Calculated properties

Bi2MnTe4 (manganese bismuth telluride) (No. 12) by r²SCAN+rVV10 shifted to the HSE06 gap => theoretical absorption onset relative to the band gap 0.10 eV, photon energy at which the direct absorption coefficient reaches 10 μm⁻¹ 1.59 eV, direct contribution to the absorption coefficient at 589 nm 43 per μm, η_max of an ideal 0.5 μm thick solar cell (direct transitions only) 30.5 %
NiIr2F8 (C2/m) by r²SCAN+U shifted to the HSE06 gap => theoretical absorption onset relative to the band gap 0.54 eV, photon energy at which the direct absorption coefficient reaches 10 μm⁻¹ 2.41 eV, direct contribution to the absorption coefficient at 589 nm 0.55 per μm, η_max of an ideal 0.5 μm thick solar cell (direct transitions only) 14.6 %
Tl2Ra2Cu2HgO8 (No. 107) by r²SCAN shifted to the HSE06 gap => theoretical absorption onset relative to the band gap 0.46 eV, photon energy at which the direct absorption coefficient reaches 10 μm⁻¹ 2.80 eV, direct contribution to the absorption coefficient at 589 nm 3.2 per μm, η_max of an ideal 0.5 μm thick solar cell (direct transitions only) 17.3 %
K2AgPu2S6 (No. 12) by r²SCAN+rVV10 shifted to the HSE06 gap => theoretical absorption onset relative to the band gap 0.08 eV, photon energy at which the direct absorption coefficient reaches 10 μm⁻¹ 0.86 eV, direct contribution to the absorption coefficient at 589 nm 19 per μm, η_max of an ideal 0.5 μm thick solar cell (direct transitions only) 22.1 %
Li4Pa3S8 (No. 5) by r²SCAN shifted to the HSE06 gap => theoretical absorption onset relative to the band gap 0.02 eV, photon energy at which the direct absorption coefficient reaches 10 μm⁻¹ 2.50 eV, direct contribution to the absorption coefficient at 589 nm 3.6 per μm, η_max of an ideal 0.5 μm thick solar cell (direct transitions only) 21.5 %
Na6CrP4 (No. 186) by r²SCAN shifted to the HSE06 gap => theoretical absorption onset relative to the band gap 0.06 eV, photon energy at which the direct absorption coefficient reaches 10 μm⁻¹ 1.30 eV, direct contribution to the absorption coefficient at 589 nm 19 per μm, η_max of an ideal 0.5 μm thick solar cell (direct transitions only) 31.0 %
UZr2S6 (No. 162) by r²SCAN+rVV10 shifted to the HSE06 gap => theoretical absorption onset relative to the band gap 0.28 eV, photon energy at which the direct absorption coefficient reaches 10 μm⁻¹ 2.18 eV, direct contribution to the absorption coefficient at 589 nm 2.7 per μm, η_max of an ideal 0.5 μm thick solar cell (direct transitions only) 21.3 %
Rb2NaAlP2 (No. 72) by r²SCAN+rVV10 shifted to the HSE06 gap => theoretical absorption onset relative to the band gap 0.33 eV, photon energy at which the direct absorption coefficient reaches 10 μm⁻¹ 2.98 eV, direct contribution to the absorption coefficient at 589 nm 0.00 per μm, η_max of an ideal 0.5 μm thick solar cell (direct transitions only) 8.3 %
Rb2KUS4 (P2/m) by r²SCAN+rVV10 shifted to the HSE06 gap => theoretical absorption onset relative to the band gap 0.51 eV, photon energy at which the direct absorption coefficient reaches 10 μm⁻¹ 3.34 eV, direct contribution to the absorption coefficient at 589 nm 0.00 per μm, η_max of an ideal 0.5 μm thick solar cell (direct transitions only) 6.3 %
Cs3MoSe3 (No. 12) by r²SCAN+rVV10 shifted to the HSE06 gap => theoretical absorption onset relative to the band gap 0.17 eV, photon energy at which the direct absorption coefficient reaches 10 μm⁻¹ 1.88 eV, direct contribution to the absorption coefficient at 589 nm 3.6 per μm, η_max of an ideal 0.5 μm thick solar cell (direct transitions only) 21.4 %
CuNbO3 (P-1) by r²SCAN shifted to the HSE06 gap => theoretical absorption onset relative to the band gap 0.21 eV, photon energy at which the direct absorption coefficient reaches 10 μm⁻¹ 2.61 eV, direct contribution to the absorption coefficient at 589 nm 0.00 per μm, η_max of an ideal 0.5 μm thick solar cell (direct transitions only) 10.5 %
Na3Mg2TcO6 (No. 12) by r²SCAN shifted to the HSE06 gap => theoretical absorption onset relative to the band gap 0.03 eV, photon energy at which the direct absorption coefficient reaches 10 μm⁻¹ 1.67 eV, η_max of an ideal 0.5 μm thick solar cell (direct transitions only) 19.8 %
KTl2UCl8 (No. 10) by r²SCAN+rVV10 shifted to the HSE06 gap => theoretical absorption onset relative to the band gap 0.05 eV, photon energy at which the direct absorption coefficient reaches 10 μm⁻¹ 3.86 eV, direct contribution to the absorption coefficient at 589 nm 4.3 per μm, η_max of an ideal 0.5 μm thick solar cell (direct transitions only) 22.4 %
RbAgNiCl6 (No. 149) by r²SCAN+U+rVV10 shifted to the HSE06 gap => theoretical absorption onset relative to the band gap 0.22 eV, photon energy at which the direct absorption coefficient reaches 10 μm⁻¹ 1.91 eV, direct contribution to the absorption coefficient at 589 nm 26 per μm, η_max of an ideal 0.5 μm thick solar cell (direct transitions only) 21.4 %
YCuSe2 (No. 156) by r²SCAN shifted to the HSE06 gap => theoretical absorption onset relative to the band gap 0.52 eV, photon energy at which the direct absorption coefficient reaches 10 μm⁻¹ 2.80 eV, direct contribution to the absorption coefficient at 589 nm 0.00 per μm, η_max of an ideal 0.5 μm thick solar cell (direct transitions only) 9.1 %
MoTe2 (molybdenum ditelluride) (No. 187) by r²SCAN+rVV10 shifted to the HSE06 gap => theoretical absorption onset relative to the band gap 0.15 eV, photon energy at which the direct absorption coefficient reaches 10 μm⁻¹ 1.59 eV, direct contribution to the absorption coefficient at 589 nm 27 per μm, η_max of an ideal 0.5 μm thick solar cell (direct transitions only) 28.3 %